Calculated properties

RhPdCu [P4/nmm] | DFT-r2SCAN | interband imaginary permittivity ε″ at 0.5 eV 153 | interband imaginary permittivity ε″ at 0.75 eV 121 | interband imaginary permittivity ε″ at 1 eV 65 | interband imaginary permittivity ε″ at 1.25 eV 38 | interband imaginary permittivity ε″ at 1.5 eV 34 | interband imaginary permittivity ε″ at 2 eV 22